sulvanite-type copper tantalum telluride, point defect W$_{\mathrm{Ta}}$ by HSE06 hybrid DFT -> transition level ε(+/0) measured from the VBM 1.03 eV, transition level ε(+/0) measured down from the CBM 0.69 eV, transition level ε(0/-) measured from the VBM 1.54 eV, transition level ε(0/-) measured down from the CBM 0.18 eV
HfMgNiZn (F$\bar{4}$3m) by r2SCAN meta-GGA -> ρ(300 K) 27 uOhm cm
Cs2PdSe8 (I41/acd), on the r2SCAN+rVV10 structure by HSE06 with spin-orbit coupling -> computed minimum vertical gap between the valence and conduction bands 2.04 eV
Ir$_{3}$RhTa$_{4}$ (Pmmm) by r2SCAN meta-GGA -> Ta 5d orbital occupancy per atom 3.9, centre of gravity of the occupied Ta 5d states with respect to the Fermi energy -2.88 eV, Rh 4d orbital occupancy per atom 8.2, centre of gravity of the occupied Rh 4d states with respect to the Fermi energy -3.12 eV, Ir 5d orbital occupancy per atom 7.9, centre of gravity of the occupied Ir 5d states with respect to the Fermi energy -3.43 eV
NNaSn (P6$_{3}$mc) by r2SCAN+rVV10 -> max. phonon frequency 543 cm-1, centroid of the phonon DOS 259 cm-1, first-moment Debye temperature 496 K, largest gap in the vibrational density of states (VDOS) 145 cm-1, vibrational zero-point energy 48.1 meV atom⁻¹, heat capacity per unit mass at constant volume and 298 K 0.411 kJ/(kg K)
CuPd$_{2}$Zn (P4mm) by r2SCAN+rVV10 (remark: doubtful: it relaxed to a cell whose proportions differ from the given one's by over 8%) -> min. optical phonon freq. at Γ (imag. as negative) 128.6 cm-1
AlAuSc$_{2}$ (Amm2) by r2SCAN meta-GGA -> 3d-projected local density of states at the Fermi level per eV per scandium atom 0.83, 5d-projected local density of states at the Fermi level per eV per gold atom 0.075, 3p-projected local density of states at the Fermi level per eV per aluminum atom 0.32
BaLaRh (R$\bar{3}$m) by r2SCAN+rVV10 -> free-carrier plasma energy without interband screening 2.30 eV, minimum unscreened plasma energy over polarizations 2.11 eV, lowest-energy plasmon 9.33 eV, fraction of incident sunlight absorbed by an opaque specimen 50 %, VLT (10 nm film) 33 %, spectral extent of optical hyperbolicity 0.00 eV
InO$_{8}$RbSe$_{2}$ (R$\bar{3}$), at 300 kelvin by r2SCAN meta-GGA -> frequency below which phonons contribute 90% of κ$_{L}$ in 100 nm grains 176 cm-1
NbSe$_{6}$Te$_{2}$W$_{3}$ (P3m1), point defect As$_{\mathrm{Te}}$ (site 1 of 2), on 1 of 6 sublattice sites by rVV10 -> electronic DOS in a window of about ±0.4 eV centered on the Fermi energy 0.448 states/eV per atom
Cu$_{3}$Ge$_{2}$Ir$_{4}$ (P$\bar{3}$m1), constrained to the Cu$_{3}$Co$_{4}$Ge$_{2}$ lattice by r2SCAN+rVV10 -> electronic DOS in a window of about ±0.2 eV centered on the Fermi energy 0.440 states/eV per atom
ordered Pd$_{3}$In$_{1.5}$Ga$_{0.5}$Ti (Cmmm) by r2SCAN meta-GGA -> density ρ 9.697 g/cm3, average distance from each atom to its closest neighbor 2.707 angstrom, lattice parameter a 4.500 angstrom, b-axis length 13.46 angstrom, unit-cell parameter c 6.496 angstrom, Ti-site bond length averaged over the 8 nearest neighbours 2.663 angstrom
AlMgO$_{4}$Sc(10$\bar{1}$4) surface (R3m) by r2SCAN+rVV10 (remark: may be polar) -> γ$_{surf}$ 1.9 J m-2
Ba$_{4}$GaO$_{8}$Ta (Cmmm) by r2SCAN meta-GGA -> formation energy relative to the convex hull 0.0 meV atom⁻¹, atomisation energy per atom 5.96 eV/atom, density ρ 7.02 g/cm3, formation energy with SOC -2.982 eV/atom
AgPSr (P6$_{3}$/mmc), electron transport by r2SCAN + SOC (remark: The undoped crystal's own electrons and holes change the coefficient by 10 μV/K or more up to 10¹⁸ per cm³ at 600 K and up to 10¹⁹ at 900 K, and the second set's often at heavier doping and lower temperature too. Those values, of which some even have their sign reversed, hang on the gap, and on giving electrons and holes the same relaxation time. r2SCAN usually makes a gap too narrow. HSE06 gives these bands a gap of 0.89 eV) -> max. power factor/τ (T = 300 K) 37 ×10¹⁰ W/(m K² s), max. power factor/τ (T = 600 K) 90 ×10¹⁰ W/(m K² s), max. power factor/τ (T = 900 K) 130 ×10¹⁰ W/(m K² s)
ordered In$_{0.4}$Ga$_{0.4}$Al$_{0.2}$As (I$\bar{4}$m2) by PET-OMAD-S (machine-learned potential) -> volume per atom 25 Å^3/atom